DFT results

With r²SCAN, we obtain for LuPt2O4 (I4_1/a) a magnetic moment per atom of 0.00 μB per atom.

Calculations on the (010) face of Ta2O5 (Cmmm) (t_film = 6.6 Å) with PW91 yield a surface IP of 5.68 eV.

Calculations on InN (P = 20 GPa) with PBEsol on HSE06 bands + SOC yield an isotropic average of the electron mobility at T = 300 K of 1748 cm2/V·s, an in-plane (basal) electron mobility at 300 K of 1990 cm2/V·s, an electron mobility μe in the c direction at 300 K of 1264 cm2/V·s, a hole mobility at 300 K averaged over x, y and z of 46.40 cm2/V·s, a hole drift mobility μp (⊥ c, T = 300 K) of 55.37 cm2/V·s and a c-axis μp at 300 K of 28.46 cm2/V·s. Measurements on InN (P63mc) at ambient pressure find an electron mobility of 3300 cm²/(V s). Measurements on InN (wurtzite, P63mc) find an electron mobility of 3200 cm²/(V s) (298 K, low doping). Measurements on InN (wurtzite, P63mc) at ambient pressure find a hole mobility of 30 cm²/(V s) (300 K).

Calculations on EuGeO4H2 (I-42d) with r²SCAN yield a crystallographic density Dx of 5.38 g/cm3, an energy relative to competing phases of 27 meV atom⁻¹, an atomization energy per atom of 4.69 eV per atom and a total DOS at the Fermi energy of 0.12 per eV per atom.

Calculations on WSbO5F (Cc) (temperature: 1200) with PET-MAD corrected by r²SCAN yield an average linear CTE (300–1200 K, MD with a DFT-corrected MLIP) of 4.4 ppm/°C, a max-to-min spread Δα of the lattice-parameter expansion coefficients between 300 and 1200 K in MD simulations using a DFT-corrected interatomic potential of 6.3 ppm/°C and an abs(mean αL) over 300–1200 K of 4.4 ppm/°C.

With r²SCAN, we obtain for Co2B2O5 (C2) a crystallographic density Dx of 3.06 g/cm3, an energy relative to competing phases of 155 meV atom⁻¹ and an atomization energy per atom of 5.83 eV per atom.

Calculations on AlICl6 (C2/m) with HSE06 yield a calculated band gap of 3.33 eV.

With r²SCAN energies of spin-polarised determinants, we obtain for ClV⁺ in 3C-SiC with back C at (−2, −1.6, 0)% strain an E(S=0) − E(S=1) of 0.071 eV.